Al5P2AsSb2 (R3m) | LDA | unit-cell volume (hexagonal axes) 709.3 Å³ | number of atoms in the cell 30
SiSn (Cm, monoclinic) | PET-OMat-S (machine-learned potential) | unit-cell volume 729.8 Å³ | number of formula units Z 12
Ta<sub>2</sub>N<sub>3</sub>Cl (Fmmm, orthorhombic) | r²SCAN | unit cell volume (Z = 8) 766.6 Å³
KBaHgBi (F-43m, cubic) | optB88-vdW | unit-cell volume (16 atoms) 608.5 Å³
CuIn<sub>3</sub>As<sub>2</sub>Se<sub>2</sub> (P-4m2, tetragonal) | SG4 | unit cell volume 208.7 Å³ | number of formula units Z 1 | volume per atom 26.08 Å³
Ge2TeS2 (Cc) | r2SCAN+rVV10 | volume of the unit cell 651.0 Å³ | number of formula units Z 4
zinc-blende InP (F-43m) | RPBE | volume of the conventional unit cell (8 atoms) 216.8 Å³ | volume per atom 27.10 Å³
P4Te3 (R-3m) | GGA-PBEsol (remark: doubtful: it relaxed to a cell whose proportions differ from the given one's by over 8%) | unit cell volume (hexagonal axes) 452.1 Å³ | number of atoms in the cell 21
GeSi<sub>8</sub>C (Imm2, orthorhombic) | GGA-PBE | cell volume (20 atoms) 368.1 Å³ | volume per atom 18.40 Å³
Rb6I2BrCl2 (C2/m) | r2SCAN+rVV10 | volume of the conventional unit cell (Z = 2) 1002 Å³
C<sub>18</sub>H<sub>10</sub>Br<sub>2</sub>N<sub>2</sub>O<sub>4</sub> (P2<sub>1</sub>/c, monoclinic) | PET-MAD-S 1.6+D3(BJ) (machine-learned potential) | cell volume (Z = 2) 801.1 Å³
Ge-I | LAK | volume of the conventional unit cell (8 atoms) 194.3 Å³
YZr<sub>2</sub>Ga (Cmcm, orthorhombic) | r²SCAN | unit cell volume 378.9 Å³ | number of formula units Z 4
BaZnAsH (P3m1, trigonal) | GGA-PBE | unit cell volume 83.84 Å³ | number of atoms in the cell 4
SrRh<sub>4</sub>Sb<sub>12</sub> (Im-3, cubic) | r²SCAN | unit cell volume (34 atoms) 831.0 Å³
CaSb<sub>3</sub>O<sub>6</sub> (R-3, rhombohedral) | r²SCAN | volume of the unit cell (hexagonal axes) 951.0 Å³ | number of atoms in the cell 60 | volume per atom 15.85 Å³